Computed values

Task: estimate the r²SCAN shifted to the HSE06 gap result for SrGdAgS3 in No. 12.
Answer: static refractive index n(0) 2.43, clamped-ion dielectric permittivity ε(∞) 5.92, refractive index at a wavelength of 589 nm 2.61, zero-frequency electronic birefringence Δn(0) 0.025, birefringence Δn at 589 nm 0.056 and threshold energy for direct absorption of 1 per micrometer 2.46 eV

Q: What does r²SCAN+U shifted to the HSE06 gap give for Tl2InVF6 in No. 2?
A: The static refractive index n(0) is 1.85, the clamped-ion dielectric permittivity ε(∞) is 3.42, the refractive index at a wavelength of 589 nm is 1.90, the zero-frequency electronic birefringence Δn(0) is 0.056, the birefringence Δn at 589 nm is 0.067 and the νd is 24.

Q: What does r²SCAN+rVV10 shifted to the HSE06 gap give for C8H10Br2CdN6O2 in No. 2?
A: The static refractive index n(0) is 1.80, the clamped-ion dielectric permittivity ε(∞) is 3.23, the refractive index at a wavelength of 589 nm is 1.84, the zero-frequency electronic birefringence Δn(0) is 0.229, the birefringence Δn at 589 nm is 0.255 and the νd is 25.

Q: What does r²SCAN+rVV10 shifted to the HSE06 gap give for Na4SmTm3Te8 in R-3m?
A: The static refractive index n(0) is 2.62, the clamped-ion dielectric permittivity ε(∞) is 6.87, the refractive index at a wavelength of 589 nm is 2.95, the zero-frequency electronic birefringence Δn(0) is 0.176, the birefringence Δn at 589 nm is 0.321 and the threshold energy for direct absorption of 1 per micrometer is 2.84 eV.

Q: What does r²SCAN shifted to the HSE06 gap give for NaAlTi3O8 in No. 8?
A: The static refractive index n(0) is 2.11, the clamped-ion dielectric permittivity ε(∞) is 4.46, the refractive index at a wavelength of 589 nm is 2.18, the zero-frequency electronic birefringence Δn(0) is 0.062, the birefringence Δn at 589 nm is 0.066 and the νd is 24.

Q: What does r²SCAN+rVV10 shifted to the HSE06 gap give for KGaHfCl6 in No. 163?
A: The static refractive index n(0) is 1.84, the clamped-ion dielectric permittivity ε(∞) is 3.39, the refractive index at a wavelength of 589 nm is 1.89, the zero-frequency electronic birefringence Δn(0) is 0.030, the birefringence Δn at 589 nm is 0.032 and the νd is 21.

Task: estimate the r²SCAN+rVV10 shifted to the HSE06 gap result for C5H6ClN3O in Pnma.
Answer: static refractive index n(0) 1.68, clamped-ion dielectric permittivity ε(∞) 2.84, refractive index at a wavelength of 589 nm 1.71, zero-frequency electronic birefringence Δn(0) 0.313, birefringence Δn at 589 nm 0.338 and νd 38

Q: What does r²SCAN+U shifted to the HSE06 gap give for KV3O7 in C2/m?
A: The static refractive index n(0) is 2.19, the clamped-ion dielectric permittivity ε(∞) is 4.80, the refractive index at a wavelength of 589 nm is 2.42, the zero-frequency electronic birefringence Δn(0) is 0.267, the birefringence Δn at 589 nm is 0.561 and the threshold energy for direct absorption of 1 per micrometer is 2.31 eV.

Task: estimate the r²SCAN shifted to the HSE06 gap + SOC result for K8Bi2Te in No. 71.
Answer: static refractive index n(0) 2.64, clamped-ion dielectric permittivity ε(∞) 6.96, refractive index at a wavelength of 589 nm 2.74, zero-frequency electronic birefringence Δn(0) 0.024, birefringence Δn at 589 nm 0.301 and threshold energy for direct absorption of 1 per micrometer 0.66 eV

Task: estimate the r²SCAN shifted to the HSE06 gap result for MgZnPtO4 in No. 74.
Answer: static refractive index n(0) 2.16, clamped-ion dielectric permittivity ε(∞) 4.68, refractive index at a wavelength of 589 nm 2.23, zero-frequency electronic birefringence Δn(0) 0.136, birefringence Δn at 589 nm 0.143 and threshold energy for direct absorption of 1 per micrometer 3.59 eV

Task: estimate the r²SCAN+rVV10 shifted to the HSE06 gap result for MgCdSe2 in No. 7.
Answer: static refractive index n(0) 2.37, clamped-ion dielectric permittivity ε(∞) 5.60, refractive index at a wavelength of 589 nm 2.57, zero-frequency electronic birefringence Δn(0) 0.060, birefringence Δn at 589 nm 0.096 and threshold energy for direct absorption of 1 per micrometer 2.29 eV

Q: What does r²SCAN shifted to the HSE06 gap give for Mg2AsN3 in No. 36?
A: The static refractive index n(0) is 2.06, the clamped-ion dielectric permittivity ε(∞) is 4.26, the refractive index at a wavelength of 589 nm is 2.11, the zero-frequency electronic birefringence Δn(0) is 0.030, the birefringence Δn at 589 nm is 0.036 and the νd is 30.